CaPd2SnSb in P4/nmm by r²SCAN -> first-neighbor distance r(Pd–Sb) 2.59 Å, first-neighbor distance r(Pd–Sn) 2.69 Å, first-neighbor distance r(Ca–Sb) 3.38 Å
AgPtAsO6 in P-31c by r²SCAN -> first-neighbor distance r(As–O) 1.85 Å, first-neighbor distance r(Pt–O) 1.97 Å, first-neighbor distance r(Ag–O) 2.25 Å
ScCr6Si6 in P6/mmm by r²SCAN -> Si–Si nearest-neighbor distance 2.42 Å, first-neighbor distance r(Cr–Si) 2.45 Å, first-neighbor distance r(Sc–Si) 2.80 Å
CoRh6Pd in C2/m by r²SCAN -> Rh–Rh nearest-neighbor distance 2.61 Å, first-neighbor distance r(Co–Rh) 2.63 Å, first-neighbor distance r(Rh–Pd) 2.69 Å
SrGaTaO5 in C2/c by r²SCAN -> first-neighbor distance r(Ga–O) 1.84 Å, first-neighbor distance r(Ta–O) 1.96 Å, first-neighbor distance r(Sr–O) 2.48 Å
C7H6N6O6 in P-1 by r2SCAN+rVV10 -> first-neighbor distance r(H–N) 1.01 Å, first-neighbor distance r(C–H) 1.08 Å, first-neighbor distance r(O–N) 1.22 Å, first-neighbor distance r(C–N) 1.31 Å
Sc2Rh2Ga3 in C2/m by r²SCAN -> first-neighbor distance r(Rh–Ga) 2.54 Å, first-neighbor distance r(Sc–Rh) 2.74 Å
LaAuZn4 in Cmcm by r²SCAN -> Zn–Zn nearest-neighbor distance 2.48 Å, first-neighbor distance r(Au–Zn) 2.55 Å, first-neighbor distance r(La–Zn) 3.06 Å
La4AgN in Pmmn by r²SCAN -> first-neighbor distance r(La–N) 2.31 Å, first-neighbor distance r(La–Ag) 3.02 Å
Nd3CuGeS7 in P63 by r²SCAN -> first-neighbor distance r(Ge–S) 2.18 Å, first-neighbor distance r(Cu–S) 2.25 Å, first-neighbor distance r(Nd–S) 2.84 Å
Li2GeVO5 in P4/nmm by r2SCAN+U -> first-neighbor distance r(V–O) 1.64 Å, first-neighbor distance r(Ge–O) 1.75 Å, first-neighbor distance r(Li–O) 2.03 Å
Li2PuSbSe4 in P2/m by r²SCAN -> first-neighbor distance r(Li–Se) 2.84 Å, first-neighbor distance r(Sb–Se) 2.88 Å, first-neighbor distance r(Pu–Se) 2.92 Å